Calculated properties

Crystal & Functional & Result \\
\hline
Ta3N5(110) [Cmcm]/MgGeP2(100) [I-42d] junction & r2SCAN+rVV10 & work of separation 1.18 J m⁻²; minimum distance across the interface d_min 1.70 Å; interfacial dipole -1.21 eV \\
Ti-terminated Ti2AlN(0001) covered by Tl(0001) & r2SCAN+rVV10 & work of separation 2.34 J m⁻²; W_ad (capped at 2γ_metal) 0.94 J m⁻²; contact angle (CA) 0 deg; interfacial distance 2.43 Å \\
Co2Si(001) [Pnma]/Hf2S(0001) [P6_3/mmc] junction & r2SCAN+rVV10 & work of separation 4.55 J m⁻²; minimum distance across the interface d_min 2.36 Å; contact potential difference 0.29 eV \\
V3Si(100) [Pm-3n]/LaTe(100) [Fm-3m] junction & r2SCAN+rVV10 & work of separation 2.57 J m⁻²; minimum distance across the interface d_min 2.90 Å; contact potential difference 1.48 eV \\
Pt(111) [Fm-3m]/V2AlC(0001) [P6_3/mmc] junction, coincidence cell 2 & r2SCAN+rVV10 & work of separation 6.03 J m⁻²; minimum distance across the interface d_min 2.35 Å; contact potential difference 0.958 eV \\
I4/mmm Rb2HgO2(001) on Pm-3m SrTiO3(100), fit 4 & r2SCAN+rVV10 & work of separation 0.335 J m⁻²; minimum distance across the interface d_min 3.07 Å; interfacial dipole -1.50 eV \\
GaP(110) [F-43m]/Y6WO12(10-11) [R-3] junction, coincidence cell 2 & r2SCAN+rVV10 & work of separation 1.03 J m⁻²; minimum distance across the interface d_min 1.85 Å; interfacial dipole 1.15 eV \\
Cu3Sn(100) [Pmmn]/TiSi2(001) [Fddd] junction & r2SCAN+rVV10 & work of separation 2.56 J m⁻²; minimum distance across the interface d_min 2.40 Å; contact potential difference 1.10 eV \\